DFT results

Formula & Space group & Case & Method & Remark & Result & measured \\
\hline
a-Ge–As–Te–Se (33 at.% Ge, 27 at.% As, 22 at.% Te and 18 at.% Se) & - & - & r2SCAN with HSE06's shift & a learned potential made the glass & optical constant n at 1550 nm 4.040 & - \\
PaPu$_2$ZrN$_4$ & P2/m, no. 10 & - & DFT-r2SCAN & - & E$_f$ -1.78 eV/atom & - \\
ordered Cd$_{0.2}$Zn$_{0.8}$Se$_{0.2}$Te$_{0.8}$ & R3m, no. 160 & +2.4% biaxial strain in the (10-10) plane & DFT-PBEsol & doubtful: the gap is so narrow that the bands may be crossed or inverted & theoretical band gap E$_g$ 0.13 eV & - \\
ordered Ga$_{0.125}$Al$_{0.875}$ & Fm-3m, no. 225 & - & DFT-r2SCAN & - & orbital-resolved DOS at E$_F$ for Ga 4s (eV⁻¹ per Ga atom) 0.11; orbital-resolved DOS at E$_F$ for Ga 4p (eV⁻¹ per Ga atom) 0.23; orbital-resolved DOS at E$_F$ for Al 3p (eV⁻¹ per Al atom) 0.27 & - \\
AgPd$_7$Al & Imm2, no. 44 & - & EAM (force field) & - & K$_0$ 164 GPa & - \\
MnInAlSe$_4$ & I-4, no. 82 & - & r2SCAN+rVV10 & - & energy separation to the next valence band of the same spin 0.06 eV & - \\
(HNO3)(XeF2) & Pnma & - & r2SCAN+rVV10 shifted to the HSE06 gap & - & long-wavelength refractive index 1.67; ε$_∞$ 2.78; real refractive index (589 nm) 1.69; long-wavelength birefringence 0.358; birefringence at a wavelength of 589 nm 0.384; Abbe's number 36 & - \\
YSi$_3$ & I4/mmm, no. 139 & (1 1 0) facet, terminated by half a plane of YSi$_2$ over Si & DFT-r2SCAN & - & surface energy γ 1.10 J/m2 & - \\
Ga$_3$O$_3$(PO$_4$) & R3m, no. 160 & O-site S, site 9b at 0.21 0.79 0.77, in the growth that favours it most & r2SCAN with HSE06 band edges & further charges may be stable & defect formation energy ΔH$_D$,q (q = +4, E$_F$ = E$_V$) -4.25 eV; defect formation energy ΔH$_D$,q (q = +3, E$_F$ = E$_V$) -2.71 eV; defect formation energy ΔH$_D$,q (q = +2, E$_F$ = E$_V$) -1.99 eV; defect formation energy ΔH$_D$,q (q = 0, E$_F$ = E$_V$) 1.50 eV & - \\
LiBaF3 & Pm-3m & - & revPBE+D3 & - & theoretical band gap E$_g$ 6.78 eV & band gap 9.8 eV \\
ScHfNi$_4$ & F-43m, no. 216 & - & DFT-r2SCAN & - & E$_f$ -0.47 eV/atom & - \\
AgCd$_2$GaTe$_4$ & I-42m, no. 121 & neutral Te vacancy defect, Te-rich & r2SCAN+rVV10 & - & ΔE$_f$ 2.60 eV & - \\
TmPtAs & P6$_3$/mmc, no. 194 & - & DFT-r2SCAN & - & real relative permittivity (n² − k²) at 633 nm 1.7; imaginary relative permittivity (2nk) at 633 nm 15 & - \\
Sr$_4$Au$_3$Sn & Pmm2, no. 25 & - & DFT-r2SCAN & - & interband imaginary permittivity ε″ at 0.5 eV 32; interband imaginary permittivity ε″ at 0.75 eV 32; interband imaginary permittivity ε″ at 1 eV 26; interband imaginary permittivity ε″ at 1.25 eV 18; interband imaginary permittivity ε″ at 1.5 eV 14; interband imaginary permittivity ε″ at 2 eV 9.5 & - \\
BaGaN & C2/m, no. 12 & - & DFT-r2SCAN & metallic, and in good metals electrons carry most of the heat & bulk/shear modulus ratio 1.61; longitudinal sound velocity v$_L$ 4.08 km s⁻¹; shear wave velocity 2.38 km s⁻¹; average elastic wave velocity v$_m$ 2.64 km s⁻¹; θ$_D$ 274 K; minimum lattice thermal conductivity 0.60 W/m-K & - \\
MgMnGa$_4$Se$_8$ & C2, no. 5 & - & r2SCAN+rVV10 & - & specific heat c$_v$ at 298 K 0.331 J/g·K & - \\
Ni4Pt3 & Immm & - & DFT-PBEsol & - & current-weighted carrier mean free path ℓ (300 K) 32 nm; net majority-spin polarisation of the electric current 66 % & - \\
ordered Ga$_{0.8}$Al$_{0.2}$P & Imm2, no. 44 & - & GFN1-xTB (tight binding) & - & lowest q = 0 optical phonon frequency ν$_{opt}$ (minus sign if imaginary) 72.14 1/cm & - \\
La$_{12}$Cu$_5$AlSi$_3$S$_{28}$ & P1, no. 1 & - & rev-vdW-DF2 & - & mass density 4.61 g/cm3; energy relative to the most stable decomposition products 17 meV atom⁻¹ & - \\
K$_2$TiBr$_4$Cl$_2$ & C2/m, no. 12 & - & r2SCAN+rVV10 & - & mean atomic volume 28.4 Å^3/atom & - \\
F-43m BeTe(100) on P-4m2 Ga2AsP(001) [zincblende (100)], fit 4 & - & - & DFT-HSE06 & not checked against measurements & VBO (BeTe − Ga$_2$AsP) 0.41 eV; CBO (BeTe − Ga$_2$AsP) 1.02 eV & - \\
cubic Au(110) grown on rhombohedral ZnPtF$_6$(12-32) & - & - & r2SCAN+rVV10 & this method failed a lab check: work of separation & separation work 0.596 J/m2 & - \\
C$_{14}$H$_{12}$CdN$_4$O$_5$S$_2$ & C2/c, no. 15 & - & r2SCAN+rVV10 & - & shear modulus μ 6.4 GPa; modulus of elasticity 17.3 GPa; ν 0.34; mass density 1.91 g/cm3; modulus of hydrostatic compression 15.6 GPa; universal anisotropic index 4.4 & - \\
WCrSi2C4 & P3m1 & on the lattice of WMoSi2C4 & DFT-HSE06 & - & net magnetic moment μ 0.31 μB/atom & - \\
LiCoAsO4 & Pnma & - & r2SCAN+U & - & magnitude of e²qQ/h at the Co site 103 MHz; Co NQR frequency ν$_{NQR}$ (highest line) 21.8 MHz; electric field gradient (EFG) V$_{zz}$ at arsenic nuclei -3.63 ×10²¹ V/m²; quadrupole asymmetry parameter for arsenic 0.48; magnitude of e²qQ/h at the As site 27.3 MHz; As NQR frequency ν$_{NQR}$ (highest line) 14.2 MHz & - \\
Zr$_2$IrPd & P2$_1$/m, no. 11 & - & DFT-r2SCAN & - & plasma frequency ω$_p$ 3.85 eV; v$_F$,rms 3.88 ×10⁵ m/s; resistivity–mean free path product (ρλ) 13.9 ×10⁻¹⁶ Ω m²; minimum plasma frequency 3.31 eV; max. plasma freq. 4.36 eV; ρλ along the most favorable axis 11.5 ×10⁻¹⁶ Ω m² & - \\
FeAl2S4 & I-42m & - & DFT-HSE06 & - & theoretical minimum direct band gap 3.44 eV & - \\
amorphous hafnium-silicon-nitrogen-oxygen (18.2 at.% Hf, 18.2 at.% Si, 18.2 at.% N and 45.5 at.% O) & - & Hf-site Nb & DFT-HSE06 & this method missed its lab check in oxides; a learned potential made the glass; only 2 of 6 sites gave a value & standard deviation over sites of the vertical charge transition level above the VBM, charge 0 to -1 0.04 eV & - \\
Ba$_3$SnO$_5$ & I4/mcm, no. 140 & - & GW (G0W0@r2SCAN) & - & theoretical band gap E$_g$ 3.49 eV & - \\
C18H14O2S2 & P-1 & - & r2SCAN+rVV10 & - & energy above the ground-state hull 237 meV atom⁻¹; atomization energy per atom 5.12 eV/atom; mass density 1.49 g/cm3 & - \\
Y$_{12}$MgCu$_6$ & Im-3, no. 204 & - & DFT-r2SCAN & - & density of electronic states at ε$_F$ 0.54 per eV per atom & - \\
Bi$_2$OS$_2$ & Cmc2$_1$, no. 36 & - & r2SCAN + spin-orbit coupling & The undoped crystal's own electrons and holes change the coefficient by 10 μV/K or more up to 10¹⁸ per cm³ at 900 K, and the second set's often at heavier doping and lower temperature too. Those values hang on the gap, and on giving electrons and holes the same relaxation time. r2SCAN usually makes a gap too narrow. HSE06 gives these bands a gap of 1.29 eV & a-axis Seebeck coefficient α$_a$ (undoped, T = 600 K) -407 uV/K; a-axis Seebeck coefficient α$_a$ (undoped, T = 900 K) -313 uV/K; intrinsic b-axis thermopower at 600 K -233 uV/K; intrinsic b-axis thermopower at 900 K -178 uV/K; thermopower S (undoped, c direction, 600 K) 179 uV/K; thermopower S (undoped, c direction, 900 K) 209 uV/K & - \\